Simulation summary

arsenic triselenide (space group C2/m), -2% uniaxial strain parallel to [010] / PBE0 / theoretical smallest direct gap 1.687 eV; vs experimental value: unstrained As2Se3 (phase not stated): smallest direct gap 2.2 eV (single crystal, optical absorption and photoconduction)
Ta₁₅Ru (space group Pm3̄m), at p = 10 GPa / r²SCAN / volume 17.0 Å³/atom
BiC₃N₃H₆S₆ (space group P1̄) / r2SCAN+rVV10 / electrons per atom (filled shells, Bi 6s) 2.0 / band centre from the valence band top (filled shells, Bi 6s) -9.48 eV / electrons per atom (filled shells, Bi 6p) 1.9 / band centre from the valence band top (filled shells, Bi 6p) -3.05 eV / electrons per atom (filled shells, C 2p) 2.0 / band centre from the valence band top (filled shells, C 2p) -5.20 eV
Nb₅MoC₆ (space group P6̄2m) / OFR2 / density of states within about 0.4 eV of the Fermi level 0.725 states/eV per atom / energy of mixing from MoC and NbC in the P-6m2 structure 7.746 meV/atom
rucklidgeite (PbBi₂Te₄) / r2SCAN+rVV10 / mean electron mass 0.20 m_e
Y₄MgRuZn₂ (space group R3̄m) / r²SCAN / nearest neighbours (Y–Ru) 2.82 Å / nearest neighbours (Y–Zn) 2.97 Å / nearest neighbours (Y–Mg) 3.20 Å
K₄PbPu₃O₁₂ (space group Im3̄m) / r²SCAN / energy above hull 24 meV/atom / cohesive energy 4.92 eV/atom / density 6.67 g/cm³ / formation energy with spin-orbit coupling -2.470 eV/atom
A-site-ordered perovskite LaCu₃Ru₄O₁₂ / r²SCAN / largest atomic moment 0.83 μB / magnetisation 0.22 T / size of the spin polarisation at Fermi level 100 %
ordered Sr₀.₅Ca₀.₅FeAsF (space group P4mm), for T = 600 K / r²SCAN / cubic forces at classical thermal displacements percent of harmonic 29 / four phonon percent of heat carrying phonons scattering 26 / tunnelling percent of conductivity 9
Rb6BaI8 (space group Fm-3m) / r2SCAN+rVV10 / mean electron mass 0.36 m_e
SnPt₃Te₈ (space group C2/m) / GGA-PBEsol / volume 25.5 Å³/atom
Tb₅Ir₄Ge₁₀ (space group P4/mbm) / r²SCAN / nearest neighbours (Ir–Ge) 2.45 Å / nearest neighbours (Ge–Ge) 2.47 Å / nearest neighbours (Tb–Ge) 2.92 Å
C₁₂H₂₃NO₆ (space group P1) / r2SCAN+rVV10 / elastic constant (C24) -0.4 GPa / elastic constant (C25) 0.7 GPa / elastic constant (C26) 0.4 GPa / elastic constant (C34) -0.9 GPa / elastic constant (C35) -4.7 GPa / elastic constant (C36) -0.8 GPa
CsRbNbI6 (space group C2) / r2SCAN+rVV10 / mean electron mass 2.20 m_e
calcium thiogallate (space group Fddd), vacancy on the sulfur sublattice (V_S), Wyckoff position 32h (0.0, 0.25, 0.67), at the chemical potential limit most favourable to the defect / r2SCAN with HSE06 band edges (remark: further charges may be stable) / formation energy with Fermi level in mid gap 1.90 eV
RuCu₈ (space group I4/mmm) / PBEsol+DMFT / largest lasting moment of a d shell in the paramagnet 0.420 μB / largest instantaneous moment of a d shell 1.490 μB / mass enhancement of the quasiparticles 1.212